Calculated properties

DFT (PBE) run on NaCl-type lanthanum monoselenide finished: unit cell volume (Z = 4) = 229.5 Å³, volume per atom = 28.68 Å³
DFT (PBE) run on Li7Cu2N3 (#166) finished: unit cell volume (hexagonal axes) = 393.6 Å³, number of atoms in the cell = 36, volume per atom = 10.93 Å³
r2SCAN+rVV10 run on TlAgInBr5 (#15) finished: unit cell volume (32 atoms) = 1067 Å³
r2SCAN meta-GGA run on BaLa3Al2 (#26) finished: unit cell volume = 390.5 Å³, number of atoms in the cell = 12, volume per atom = 32.54 Å³
HSE03 run on tetrapalladium sulfide (Pd4S) (#114) finished: unit cell volume = 148.4 Å³, number of formula units Z = 2
r2SCAN meta-GGA run on face-centered cubic iridium finished: unit cell volume (4 atoms) = 57.17 Å³
PET-OMAD-S (machine-learned potential) run on TiIrPt (#194) finished: unit cell volume = 87.90 Å³, number of formula units Z = 2, volume per atom = 14.65 Å³
r2SCAN meta-GGA run on β-silver gallium oxide finished: unit cell volume = 218.1 Å³, number of atoms in the cell = 16
r2SCAN meta-GGA run on LiCeBi2 (#129) finished: unit cell volume = 224.8 Å³, number of formula units Z = 2
DFT (PBE) run on Se (Pm-3m) finished: unit cell volume = 22.65 Å³, number of atoms in the cell = 1, volume per atom = 22.65 Å³
r2SCAN meta-GGA run on Sr2Ge2Si (#63) finished: unit cell volume = 516.4 Å³, number of formula units Z = 4
r2SCAN meta-GGA run on Ni3NCl2I (#6) (remark: doubtful) finished: unit cell volume (Z = 1) = 138.8 Å³
r2SCAN meta-GGA run on V4Co2Si5 (#72) finished: unit cell volume (Z = 4) = 533.3 Å³, volume per atom = 12.12 Å³
DFT (PBEsol) run on CaAgBr4 (#140) finished: unit cell volume = 670.2 Å³, number of atoms in the cell = 24
r2SCAN meta-GGA run on SiGe (#194) finished: unit cell volume = 71.14 Å³, number of formula units Z = 2, volume per atom = 17.79 Å³
r2SCAN+SOC run on CaLaPdAg (#6) finished: unit cell volume = 104.3 Å³, number of atoms in the cell = 4
r2SCAN meta-GGA run on NaLa(CO3)2 (#26) finished: unit cell volume = 239.4 Å³, number of formula units Z = 2
MACE-MPA-0 (machine-learned potential) run on ZrRu2In (#65) finished: unit cell volume (Z = 2) = 137.5 Å³, volume per atom = 17.18 Å³
HSE06+D3 run on HgPO2I (#11) finished: unit cell volume (Z = 2) = 212.0 Å³
SOGGA run on CaMgScIn (F-43m) finished: unit cell volume (16 atoms) = 391.3 Å³
DFT (PBEsol) run on ZnScAlSnN4 (#6) finished: unit cell volume (8 atoms) = 102.6 Å³, volume per atom = 12.83 Å³
DFT (PBEsol) run on sodium hydrogen sulfide (NaHS) (#160) finished: unit cell volume (hexagonal axes, Z = 3) = 149.3 Å³
DFT (PBEsol) run on Hf2Nb4B3C2 (C2) finished: unit cell volume (22 atoms) = 286.7 Å³
r2SCAN meta-GGA run on MgP2O6 (C2) finished: unit cell volume (Z = 2) = 241.7 Å³